Computed values

compound  space group  system  method  remark  result
YAu2Al intermetallic  P6_3/mmc  -  r2SCAN  metallic, and in good metals electrons carry most of the heat  Pugh's ratio B/G 2.35; speed of longitudinal sound waves 4.10 km s⁻¹; shear sound velocity 2.13 km s⁻¹; average sound velocity 2.39 km s⁻¹; Debye temp. 262 K; minimum phonon thermal conductivity 0.63 W/m·K
BeCN2  I-4m2  holes  HSE06 with spin–orbit coupling  -  S (600 K, doping 1e+18 cm⁻³) 688 uV/K; S (600 K, doping 1e+19 cm⁻³) 490 uV/K; S (600 K, doping 1e+20 cm⁻³) 294 uV/K; S (600 K, doping 1e+21 cm⁻³) 118 uV/K
YPt5 intermetallic  P6/mmm  -  r2SCAN  -  theoretical electronic band gap 0.0 eV
BaSrLaWO6  P-1  -  r2SCAN+U shifted to the HSE06 gap  -  n at 589 nm along the indicatrix axis 8° from the crystallographic c axis 1.92; refractive index for 589 nm light polarised at an angle of 41° to the a-axis 2.05; n(589 nm) at 42° from the b axis 2.08
Cu3PdCl8 (copper palladium chloride)  C2/m  -  r2SCAN+rVV10  -  energy above hull (E_hull) 15 meV per atom; E_coh per atom 3.04 eV atom⁻¹; density 3.66 g/cm3
Nb3V2W4  P-3m1  -  r2SCAN  -  absorptive part of the interband relative permittivity at 3 eV 19; absorptive part of the interband relative permittivity at 5 eV 23
ordered Ga0.25Al0.75As  P-43m  -  r2SCAN  -  dE_g/dT due to thermal expansion at 300 K -0.04 meV/K; thermal-expansion term of the zero-point band-gap renormalisation -15 meV; band gap shift at 300 K due to zero-point and thermal lattice expansion -20 meV
C12H22Si2  P21/c  -  r2SCAN+rVV10  -  V/N 9 Å³ per atom
SrPd4P2 (strontium palladium phosphide)  P4_2/mnm  -  r2SCAN  -  ρ (I ∥ a) at 300 K 63 uOhm cm; c-axis resistivity at 300 K 35 uOhm cm
Ca3As2F  C2/c  -  r2SCAN  -  electron effective mass along a direction 11° from [101] 0.56 m_0; electron effective mass at 26° from the a axis 2.1 m_0
ScPt2Si (scandium platinum silicide)  Cmcm  (100) slab, ScPt2Si termination above ScPt2Si  r2SCAN  -  scalar surface stress ½ Tr f (positive if tensile) 1.9 N/m
Rh2As (rhodium arsenide)  Pnma  -  r2SCAN  -  dNN(Rh–As) 2.38 angstrom